Calculated properties

compound  symmetry  method  result
B2 BeRh  -  r²SCAN  volume of the unit cell (2 atoms) 21.12 Å³
Cu2Se3Zr  #12  GGA-PBEsol  volume of the unit cell (24 atoms) 487.9 Å³
Au2Ba2LuScTe6  #12  AM05  volume of the unit cell (24 atoms) 721.5 Å³
Hg2PbS2Se  #119  GGA-PBE  volume of the unit cell (12 atoms) 377.7 Å³
tetragonal KO2  I4/mmm  PBE+D3  volume of the unit cell (Z = 2) 101.6 Å³
CdPbSSe  #160  GGA-PBEsol  volume of the unit cell (hexagonal axes) 286.6 Å³; number of atoms in the cell 12
CoGa2Nb  #123  GGA-PBEsol  volume of the unit cell (4 atoms) 54.77 Å³; volume per atom 13.69 Å³
TiPt5Al  P4/mmm  r²SCAN  volume of the unit cell 108.9 Å³; number of atoms in the cell 7
S4SnTl4  #215  PET-MAD-S 1.6 (machine-learned potential)  volume of the unit cell (Z = 1) 273.5 Å³; volume per atom 30.39 Å³
CuPdSn  #194  r²SCAN  volume of the unit cell (6 atoms) 95.46 Å³
C3Mo3Ta2V  #156  GGA-PBEsol  volume of the unit cell 112.1 Å³; number of atoms in the cell 9; volume per atom 12.45 Å³
OPTa  #14  SevenNet-0 (machine-learned potential)  volume of the unit cell 173.8 Å³; number of atoms in the cell 12; volume per atom 14.48 Å³
PdAlO2  R-3m  r²SCAN  volume of the unit cell (hexagonal axes, Z = 3) 124.3 Å³
F6K2NaTi  #71  r2SCAN+U  volume of the unit cell 292.4 Å³; number of formula units Z 2
Ni3Sr2  #164  r²SCAN  volume of the unit cell 125.1 Å³; number of formula units Z 1
GeTe2  #122  r2SCAN+rVV10  volume of the unit cell (12 atoms) 406.1 Å³; volume per atom 33.84 Å³